spinel cadmium iron oxide (Fd-3m) by HSE06 (remark: in its own antiferromagnetic order) -> net spin moment 0.0 Bohr magnetons per atom
FeCu3Ni3 (I4mm) by r²SCAN -> net spin moment 0.6 Bohr magnetons per atom
BaSr2V2O8 (R-3m) by HSE06 -> net spin moment 0.0 Bohr magnetons per atom
La2ZnGeC6 (P-6m2) by r²SCAN -> net spin moment 0.0 Bohr magnetons per atom
YTi2O5 (Pmmn) by r²SCAN -> net spin moment 0.0 Bohr magnetons per atom
LaSnS (P4/nmm) by r2SCAN+rVV10 -> net spin moment 0.0 Bohr magnetons per atom
Sr3Sn2O7 (Cmcm) by r2SCANh -> net spin moment 0.0 Bohr magnetons per atom
Ti4FeC3 (Pmma) by r²SCAN (remark: the magnetic order is undecided) -> net spin moment 0.2 Bohr magnetons per atom